DFT results

Formula; Space group; System; Functional; Remark; Result
orthorhombic tritin tetroxide; Pbam; electrons as charge carriers; HSE06 with spin–orbit coupling; -; "absolute Seebeck coefficient S(T = 300 K) at doping level N = 1e+18 cm⁻³ -618 μV/K; absolute Seebeck coefficient S(T = 300 K) at doping level N = 1e+19 cm⁻³ -420 μV/K; absolute Seebeck coefficient S(T = 300 K) at doping level N = 1e+20 cm⁻³ -225 μV/K; absolute Seebeck coefficient S(T = 300 K) at doping level N = 1e+21 cm⁻³ -56 μV/K"
monoclinic Bi2Te2Se; P21/m; hole transport; r2SCAN with spin–orbit coupling; The undoped crystal's own electrons and holes change the coefficient by 10 μV/K or more up to 10¹⁹ per cm³ at 300 K, up to 10²⁰ at 600 K and up to 10²¹ at 900 K, and the second set's often at heavier doping and lower temperature too. Those values, of which some even have their sign reversed, hang on the gap, and on giving electrons and holes the same relaxation time. r2SCAN usually makes a gap too narrow. HSE06 gives these bands a gap of 0.17 eV; "absolute Seebeck coefficient S(T = 300 K) at doping level N = 1e+18 cm⁻³ -91 μV/K; absolute Seebeck coefficient S(T = 300 K) at doping level N = 1e+19 cm⁻³ 163 μV/K; absolute Seebeck coefficient S(T = 300 K) at doping level N = 1e+20 cm⁻³ 216 μV/K; absolute Seebeck coefficient S(T = 300 K) at doping level N = 1e+21 cm⁻³ 50 μV/K"
hexagonal GaSr3N3; P63/m; hole transport; r2SCAN with spin–orbit coupling; The undoped crystal's own electrons and holes change the coefficient by 10 μV/K or more up to 10¹⁹ per cm³ at 900 K, and the second set's often at heavier doping and lower temperature too. Those values, of which some even have their sign reversed, hang on the gap, and on giving electrons and holes the same relaxation time. r2SCAN usually makes a gap too narrow. HSE06 gives these bands a gap of 1.43 eV; "absolute Seebeck coefficient S(T = 300 K) at doping level N = 1e+18 cm⁻³ 702 μV/K; absolute Seebeck coefficient S(T = 300 K) at doping level N = 1e+19 cm⁻³ 504 μV/K; absolute Seebeck coefficient S(T = 300 K) at doping level N = 1e+20 cm⁻³ 308 μV/K; absolute Seebeck coefficient S(T = 300 K) at doping level N = 1e+21 cm⁻³ 128 μV/K"
rhombohedral TiBi3Ag3S8; R-3m; electrons as charge carriers; HSE06 with spin–orbit coupling; -; "absolute Seebeck coefficient S(T = 300 K) at doping level N = 1e+18 cm⁻³ -460 μV/K; absolute Seebeck coefficient S(T = 300 K) at doping level N = 1e+19 cm⁻³ -273 μV/K; absolute Seebeck coefficient S(T = 300 K) at doping level N = 1e+20 cm⁻³ -151 μV/K; absolute Seebeck coefficient S(T = 300 K) at doping level N = 1e+21 cm⁻³ -96 μV/K"
tetragonal Ca4GeP4; P42/nmc; hole transport; r2SCAN with spin–orbit coupling; The undoped crystal's own electrons and holes change the coefficient by 10 μV/K or more up to 10¹⁹ per cm³ at 600 K and up to 10²⁰ at 900 K, and the second set's often at heavier doping and lower temperature too. Those values, of which some even have their sign reversed, hang on the gap, and on giving electrons and holes the same relaxation time. r2SCAN usually makes a gap too narrow. HSE06 gives these bands a gap of 0.79 eV; "absolute Seebeck coefficient S(T = 300 K) at doping level N = 1e+18 cm⁻³ 569 μV/K; absolute Seebeck coefficient S(T = 300 K) at doping level N = 1e+19 cm⁻³ 372 μV/K; absolute Seebeck coefficient S(T = 300 K) at doping level N = 1e+20 cm⁻³ 188 μV/K; absolute Seebeck coefficient S(T = 300 K) at doping level N = 1e+21 cm⁻³ 58 μV/K"
trigonal langasite; P3; electrons as charge carriers; r2SCAN with spin–orbit coupling; -; "absolute Seebeck coefficient S(T = 300 K) at doping level N = 1e+18 cm⁻³ -387 μV/K; absolute Seebeck coefficient S(T = 300 K) at doping level N = 1e+19 cm⁻³ -198 μV/K; absolute Seebeck coefficient S(T = 300 K) at doping level N = 1e+20 cm⁻³ -61 μV/K"
ilmenite-type zinc metagermanate; R-3; electrons as charge carriers; r2SCAN with spin–orbit coupling; -; "absolute Seebeck coefficient S(T = 300 K) at doping level N = 1e+18 cm⁻³ -321 μV/K; absolute Seebeck coefficient S(T = 300 K) at doping level N = 1e+19 cm⁻³ -142 μV/K; absolute Seebeck coefficient S(T = 300 K) at doping level N = 1e+20 cm⁻³ -38 μV/K"
tetragonal GaCuSiSe4; I-4; hole transport; r2SCAN with spin–orbit coupling; -; "absolute Seebeck coefficient S(T = 300 K) at doping level N = 1e+18 cm⁻³ 624 μV/K; absolute Seebeck coefficient S(T = 300 K) at doping level N = 1e+19 cm⁻³ 434 μV/K; absolute Seebeck coefficient S(T = 300 K) at doping level N = 1e+20 cm⁻³ 279 μV/K; absolute Seebeck coefficient S(T = 300 K) at doping level N = 1e+21 cm⁻³ 147 μV/K"
hexagonal perovskite rubidium magnesium hydride; P63/mmc; hole transport; HSE06 with spin–orbit coupling; -; "absolute Seebeck coefficient S(T = 300 K) at doping level N = 1e+18 cm⁻³ 577 μV/K; absolute Seebeck coefficient S(T = 300 K) at doping level N = 1e+19 cm⁻³ 379 μV/K; absolute Seebeck coefficient S(T = 300 K) at doping level N = 1e+20 cm⁻³ 189 μV/K; absolute Seebeck coefficient S(T = 300 K) at doping level N = 1e+21 cm⁻³ 60 μV/K"
trigonal Ge2As2Se5; P-3m1; electrons as charge carriers; r2SCAN with spin–orbit coupling; The undoped crystal's own electrons and holes change the coefficient by 10 μV/K or more up to 10¹⁸ per cm³ at 600 K and up to 10¹⁹ at 900 K, and the second set's often at heavier doping and lower temperature too. Those values hang on the gap, and on giving electrons and holes the same relaxation time. r2SCAN usually makes a gap too narrow. HSE06 gives these bands a gap of 0.70 eV; "absolute Seebeck coefficient S(T = 300 K) at doping level N = 1e+18 cm⁻³ -494 μV/K; absolute Seebeck coefficient S(T = 300 K) at doping level N = 1e+19 cm⁻³ -299 μV/K; absolute Seebeck coefficient S(T = 300 K) at doping level N = 1e+20 cm⁻³ -119 μV/K; absolute Seebeck coefficient S(T = 300 K) at doping level N = 1e+21 cm⁻³ -55 μV/K"
Ba2LuSbO6; Fm-3m; electrons; HSE06 with spin–orbit coupling; -; "absolute Seebeck coefficient S(T = 300 K) at doping level N = 1e+18 cm⁻³ -361 μV/K; absolute Seebeck coefficient S(T = 300 K) at doping level N = 1e+19 cm⁻³ -175 μV/K; absolute Seebeck coefficient S(T = 300 K) at doping level N = 1e+20 cm⁻³ -50 μV/K"
rhombohedral CaSrF4; R-3m; electrons as charge carriers; HSE06 with spin–orbit coupling; -; "absolute Seebeck coefficient S(T = 300 K) at doping level N = 1e+18 cm⁻³ -413 μV/K; absolute Seebeck coefficient S(T = 300 K) at doping level N = 1e+19 cm⁻³ -221 μV/K; absolute Seebeck coefficient S(T = 300 K) at doping level N = 1e+20 cm⁻³ -73 μV/K"
orthorhombic Zr2YLaO7; Imma; hole transport; HSE06 with spin–orbit coupling; -; "absolute Seebeck coefficient S(T = 300 K) at doping level N = 1e+18 cm⁻³ 713 μV/K; absolute Seebeck coefficient S(T = 300 K) at doping level N = 1e+19 cm⁻³ 515 μV/K; absolute Seebeck coefficient S(T = 300 K) at doping level N = 1e+20 cm⁻³ 322 μV/K; absolute Seebeck coefficient S(T = 300 K) at doping level N = 1e+21 cm⁻³ 146 μV/K"
3R-zirconium dichloride; R3m; hole transport; HSE06 with spin–orbit coupling; -; "absolute Seebeck coefficient S(T = 300 K) at doping level N = 1e+18 cm⁻³ 570 μV/K; absolute Seebeck coefficient S(T = 300 K) at doping level N = 1e+19 cm⁻³ 373 μV/K; absolute Seebeck coefficient S(T = 300 K) at doping level N = 1e+20 cm⁻³ 184 μV/K; absolute Seebeck coefficient S(T = 300 K) at doping level N = 1e+21 cm⁻³ 39 μV/K"
CaYCuSe2S; Cmcm; holes; r2SCAN with spin–orbit coupling; -; "absolute Seebeck coefficient S(T = 300 K) at doping level N = 1e+18 cm⁻³ 501 μV/K; absolute Seebeck coefficient S(T = 300 K) at doping level N = 1e+19 cm⁻³ 310 μV/K; absolute Seebeck coefficient S(T = 300 K) at doping level N = 1e+20 cm⁻³ 154 μV/K; absolute Seebeck coefficient S(T = 300 K) at doping level N = 1e+21 cm⁻³ 58 μV/K"
β1-NiZn; P4/mmm; electrons; r2SCAN with spin–orbit coupling; The undoped crystal's own electrons and holes change the coefficient by 10 μV/K or more up to 10²¹ per cm³ at 300 K, up to 10²¹ at 600 K and up to 10²¹ at 900 K, and the second set's often at heavier doping and lower temperature too. Those values hang on the overlap, and on giving electrons and holes the same relaxation time; "absolute Seebeck coefficient S(T = 300 K) at doping level N = 1e+18 cm⁻³ -3 μV/K; absolute Seebeck coefficient S(T = 300 K) at doping level N = 1e+19 cm⁻³ -3 μV/K; absolute Seebeck coefficient S(T = 300 K) at doping level N = 1e+20 cm⁻³ -3 μV/K; absolute Seebeck coefficient S(T = 300 K) at doping level N = 1e+21 cm⁻³ -3 μV/K"